Formula  Space group  System  Functional  Remark  Result
Sr3SiO5 (strontium oxyorthosilicate)  P4/ncc, #130  electrons  r2SCAN + spin-orbit coupling  -  highest power factor over relaxation time (with a coefficient of at least 100 microvolt per K, 300 K) 2.7 ×10¹⁰ W/(m K² s); highest power factor over relaxation time (with a coefficient of at least 100 microvolt per K, 600 K) 7.9 ×10¹⁰ W/(m K² s); highest power factor over relaxation time (with a coefficient of at least 100 microvolt per K, 900 K) 26 ×10¹⁰ W/(m K² s)
Ba3ZnON2  P4/mmm, #123  electrons  HSE06 + spin-orbit coupling  -  highest power factor over relaxation time (300 K) 7.7 ×10¹⁰ W/(m K² s); highest power factor over relaxation time (600 K) 21 ×10¹⁰ W/(m K² s); highest power factor over relaxation time (900 K) 41 ×10¹⁰ W/(m K² s)
Li4WO5  P-1  electrons  HSE06 + spin-orbit coupling  -  highest power factor over relaxation time (300 K) 17 ×10¹⁰ W/(m K² s); highest power factor over relaxation time (600 K) 19 ×10¹⁰ W/(m K² s); highest power factor over relaxation time (900 K) 18 ×10¹⁰ W/(m K² s)
HfSe3 (hafnium triselenide)  P2_1/m, #11  electrons  r2SCAN + spin-orbit coupling  The undoped crystal's own electrons and holes change the coefficient by 10 μV/K or more up to 10¹⁹ per cm³ at 600 K and up to 10²⁰ at 900 K, and the second set's often at heavier doping and lower temperature too. Those values hang on the gap, and on giving electrons and holes the same relaxation time. r2SCAN usually makes a gap too narrow. HSE06 gives these bands a gap of 0.79 eV  highest power factor over relaxation time (with a coefficient of at least 100 microvolt per K, 600 K) 67 ×10¹⁰ W/(m K² s)
AgCuAl2S4  I-42m, #121  electrons  HSE06 + spin-orbit coupling  -  highest power factor over relaxation time (300 K) 2.1 ×10¹⁰ W/(m K² s); highest power factor over relaxation time (600 K) 5.6 ×10¹⁰ W/(m K² s); highest power factor over relaxation time (900 K) 11 ×10¹⁰ W/(m K² s)
Rb2SiAs2  Ibam, #72  holes  HSE06 + spin-orbit coupling  -  highest power factor over relaxation time (300 K) 5.9 ×10¹⁰ W/(m K² s); highest power factor over relaxation time (600 K) 16 ×10¹⁰ W/(m K² s); highest power factor over relaxation time (900 K) 23 ×10¹⁰ W/(m K² s)
CdAsP  I2_12_12_1, #24  electrons  r2SCAN + spin-orbit coupling  The undoped crystal's own electrons and holes change the coefficient by 10 μV/K or more up to 10¹⁸ per cm³ at 900 K, and the second set's often at heavier doping and lower temperature too. Those values hang on the gap, and on giving electrons and holes the same relaxation time. r2SCAN usually makes a gap too narrow. HSE06 gives these bands a gap of 1.16 eV  highest power factor over relaxation time (300 K) 5.4 ×10¹⁰ W/(m K² s); highest power factor over relaxation time (600 K) 17 ×10¹⁰ W/(m K² s); highest power factor over relaxation time (900 K) 33 ×10¹⁰ W/(m K² s)
SnO  Pca21  electrons  r2SCAN + spin-orbit coupling  -  highest power factor over relaxation time (with a coefficient of at least 100 microvolt per K, 300 K) 12 ×10¹⁰ W/(m K² s)
Sr2LaSbO6  P2_1/c, #14  electrons  HSE06 + spin-orbit coupling  -  highest power factor over relaxation time (300 K) 8.7 ×10¹⁰ W/(m K² s); highest power factor over relaxation time (600 K) 29 ×10¹⁰ W/(m K² s); highest power factor over relaxation time (900 K) 50 ×10¹⁰ W/(m K² s)
BaSi (barium monosilicide)  Cmcm, #63  electrons  r2SCAN + spin-orbit coupling  The undoped crystal's own electrons and holes change the coefficient by 10 μV/K or more up to 10²¹ per cm³ at 300 K, up to 10²¹ at 600 K and up to 10²¹ at 900 K, and the second set's often at heavier doping and lower temperature too. Those values hang on the overlap, and on giving electrons and holes the same relaxation time. r2SCAN can close a real gap. HSE06 gives these bands no gap  highest power factor over relaxation time (300 K) 0.77 ×10¹⁰ W/(m K² s); highest power factor over relaxation time (600 K) 5.0 ×10¹⁰ W/(m K² s); highest power factor over relaxation time (900 K) 11 ×10¹⁰ W/(m K² s)
PtSnS  Pca2_1, #29  electrons  r2SCAN + spin-orbit coupling  The undoped crystal's own electrons and holes change the coefficient by 10 μV/K or more up to 10¹⁹ per cm³ at 900 K, and the second set's often at heavier doping and lower temperature too. Those values hang on the gap, and on giving electrons and holes the same relaxation time. r2SCAN usually makes a gap too narrow. HSE06 gives these bands a gap of 1.03 eV  highest power factor over relaxation time (with a coefficient of at least 100 microvolt per K, 300 K) 9.6 ×10¹⁰ W/(m K² s); highest power factor over relaxation time (with a coefficient of at least 100 microvolt per K, 600 K) 33 ×10¹⁰ W/(m K² s)
MgGa2SnN4  I-42m, #121  holes  HSE06 + spin-orbit coupling  -  highest power factor over relaxation time (300 K) 22 ×10¹⁰ W/(m K² s); highest power factor over relaxation time (600 K) 61 ×10¹⁰ W/(m K² s); highest power factor over relaxation time (900 K) 97 ×10¹⁰ W/(m K² s)
Ag2Al2Te3Se  C2  holes  HSE06 + spin-orbit coupling  -  highest power factor over relaxation time (300 K) 7.9 ×10¹⁰ W/(m K² s); highest power factor over relaxation time (600 K) 23 ×10¹⁰ W/(m K² s); highest power factor over relaxation time (900 K) 34 ×10¹⁰ W/(m K² s)
LiGeBO4  I-4, #82  electrons  HSE06 + spin-orbit coupling  -  highest power factor over relaxation time (300 K) 3.1 ×10¹⁰ W/(m K² s); highest power factor over relaxation time (600 K) 8.6 ×10¹⁰ W/(m K² s); highest power factor over relaxation time (900 K) 15 ×10¹⁰ W/(m K² s)
LiYS2  R-3m, #166  electrons  HSE06 + spin-orbit coupling  -  highest power factor over relaxation time (300 K) 11 ×10¹⁰ W/(m K² s); highest power factor over relaxation time (600 K) 31 ×10¹⁰ W/(m K² s); highest power factor over relaxation time (900 K) 56 ×10¹⁰ W/(m K² s)
TeSe3O  P1, #1  holes  r2SCAN + spin-orbit coupling  The undoped crystal's own electrons and holes change the coefficient by 10 μV/K or more up to 10¹⁸ per cm³ at 900 K, and the second set's often at heavier doping and lower temperature too. Those values hang on the gap, and on giving electrons and holes the same relaxation time. r2SCAN usually makes a gap too narrow. HSE06 gives these bands a gap of 1.70 eV  highest power factor over relaxation time (300 K) 5.8 ×10¹⁰ W/(m K² s); highest power factor over relaxation time (600 K) 15 ×10¹⁰ W/(m K² s); highest power factor over relaxation time (900 K) 21 ×10¹⁰ W/(m K² s)
ullmannite-type IrSbSe  -  electrons  r2SCAN + spin-orbit coupling  The undoped crystal's own electrons and holes change the coefficient by 10 μV/K or more up to 10¹⁸ per cm³ at 900 K, and the second set's often at heavier doping and lower temperature too. Those values hang on the gap, and on giving electrons and holes the same relaxation time. r2SCAN usually makes a gap too narrow. HSE06 gives these bands a gap of 1.82 eV  highest power factor over relaxation time (300 K) 26 ×10¹⁰ W/(m K² s); highest power factor over relaxation time (600 K) 65 ×10¹⁰ W/(m K² s); highest power factor over relaxation time (900 K) 92 ×10¹⁰ W/(m K² s)
RuAsP  Pmn2_1, #31  holes  HSE06 + spin-orbit coupling  -  highest power factor over relaxation time (with a coefficient of at least 100 microvolt per K, 300 K) 15 ×10¹⁰ W/(m K² s)
Ba2BiScO6  Fm-3m, #225  electrons  r2SCAN + spin-orbit coupling  -  highest power factor over relaxation time (300 K) 9.8 ×10¹⁰ W/(m K² s); highest power factor over relaxation time (600 K) 29 ×10¹⁰ W/(m K² s); highest power factor over relaxation time (900 K) 48 ×10¹⁰ W/(m K² s)
Ge3N4  P31c  electrons  r2SCAN + spin-orbit coupling  -  highest power factor over relaxation time (300 K) 2.1 ×10¹⁰ W/(m K² s); highest power factor over relaxation time (600 K) 5.7 ×10¹⁰ W/(m K² s); highest power factor over relaxation time (900 K) 10 ×10¹⁰ W/(m K² s)
Sc2Te3 (scandium sesquitelluride)  Fddd, #70  holes  r2SCAN + spin-orbit coupling  The undoped crystal's own electrons and holes change the coefficient by 10 μV/K or more up to 10¹⁹ per cm³ at 300 K, up to 10²⁰ at 600 K and up to 10²⁰ at 900 K, and the second set's often at heavier doping and lower temperature too. Those values, of which some even have their sign reversed, hang on the overlap, and on giving electrons and holes the same relaxation time. r2SCAN can close a real gap. HSE06 gives these bands a gap of 0.26 eV  highest power factor over relaxation time (300 K) 2.8 ×10¹⁰ W/(m K² s); highest power factor over relaxation time (600 K) 7.7 ×10¹⁰ W/(m K² s); highest power factor over relaxation time (900 K) 13 ×10¹⁰ W/(m K² s)
KY2CuS4  Cmcm, #63  holes  r2SCAN + spin-orbit coupling  The undoped crystal's own electrons and holes change the coefficient by 10 μV/K or more up to 10¹⁸ per cm³ at 900 K, and the second set's often at heavier doping and lower temperature too. Those values hang on the gap, and on giving electrons and holes the same relaxation time. r2SCAN usually makes a gap too narrow  highest power factor over relaxation time (300 K) 6.9 ×10¹⁰ W/(m K² s); highest power factor over relaxation time (600 K) 18 ×10¹⁰ W/(m K² s); highest power factor over relaxation time (900 K) 31 ×10¹⁰ W/(m K² s)
MgCd2S3  Imm2, #44  electrons  r2SCAN + spin-orbit coupling  -  highest power factor over relaxation time (300 K) 1.9 ×10¹⁰ W/(m K² s); highest power factor over relaxation time (600 K) 5.1 ×10¹⁰ W/(m K² s); highest power factor over relaxation time (900 K) 9.2 ×10¹⁰ W/(m K² s)
Cd5SeS4  R3m, #160  holes  HSE06 + spin-orbit coupling  -  highest power factor over relaxation time (with a coefficient of at least 100 microvolt per K, 300 K) 2.5 ×10¹⁰ W/(m K² s); highest power factor over relaxation time (with a coefficient of at least 100 microvolt per K, 600 K) 6.0 ×10¹⁰ W/(m K² s)